At the HSE06 level, Na2ScNpS4 (P2/m) shows a computed smallest valence-to-conduction band separation at the same k-point of 1.06 eV. According to r2SCAN, yttrium heptatantalate (#188) has a V/N of 12.3 Å³ per atom. At the r2SCAN+U level, silver magnesium nickel fluoride (AgMgNiF6) (#15) shows a phonon free energy F_ph(50 K) of 51 meV atom⁻¹, a phonon free energy F_ph(100 K) of 49 meV atom⁻¹, a phonon free energy F_ph(200 K) of 38 meV atom⁻¹, a phonon free energy F_ph(298 K) of 18 meV atom⁻¹, a phonon free energy F_ph(600 K) of -83 meV atom⁻¹ and a phonon free energy F_ph(1000 K) of -275 meV atom⁻¹. According to PBEsol, strontium yttrium oxide (Sr3YO) (#221) has a DOS within ~0.2 eV of E_F of 1.037 states/eV per atom, a VRH shear modulus G of 14.75 GPa, an E_VRH of 38.22 GPa, an elastic constant C11 of 37.52 GPa, an elastic constant C12 of 28.05 GPa and an elastic constant C44 of 30.05 GPa. According to r2SCAN+U, NaZnCrCl6 (P-31c) has a magnetic moment of 0.00 μB/atom. At the r2SCAN+rVV10 level, the hexagonal BeO(10-10)/hexagonal Ru(10-10) interface (remark: this method missed its lab check) shows a cross-plane DC dielectric constant of the film of 6.70. At the MS2 level, hexagonal InGaO3 (P63/mmc) shows an E_form of -1.75 eV/atom. According to r2SCAN, magnesium thioaluminate (#82) has a modulus of rigidity of 24 GPa and a Young's modulus of elasticity of 61 GPa. At the HSE06 level, calcium rhenium oxide (CaReO4) (#60) shows a computed bandgap of 1.56 eV. At the r2SCAN level, La4FeIn (Immm) shows a V_zz(Fe) of -2.21 ×10²¹ V/m², an asymmetry parameter of the electric field gradient at Fe of 0.86, a V_zz(In) of -3.35 ×10²¹ V/m², an asymmetry parameter of the electric field gradient at In of 0.12, an abs(C_Q) for In of 62.6 MHz and a highest In NQR frequency of 10.4 MHz. According to r2SCAN with HSE06 band edges, an As interstitial in SrAs2O6 (#162) has a (3+/5+) CTL above the VBM of 1.60 eV, a (3+/5+) CTL below the CBM of 3.99 eV, a (+/3+) CTL above the VBM of 2.70 eV, a (+/3+) CTL below the CBM of 2.89 eV, a (0/+) CTL above the VBM of 3.97 eV and a (0/+) CTL below the CBM of 1.62 eV. According to r2SCAN+U+rVV10, titanium tantalum fluoride (TiTaF7) (#107) has a ρ of 4.88 g/cm3 and an energy relative to the most stable decomposition products of 133 meV atom⁻¹.